DFT results

[PET-OMat-S (machine-learned potential)] Ni₅AuPd₂ (Cmmm): unit cell volume = 206.8 Å³, number of formula units Z = 2, volume per atom = 12.92 Å³
[PET-OMat-S+D3(BJ) (machine-learned potential)] YAgSTe (Pmm2): unit-cell volume = 98.29 Å³, number of atoms in the cell = 4
[GGA-PBEsol] Mg₃Se₂S (Pm): unit-cell volume = 298.6 Å³, number of formula units Z = 2
[r²SCAN] Pt₁₄IrMoS₁₆ (Cm): unit cell volume (64 atoms) = 1108 Å³, volume per atom = 17.32 Å³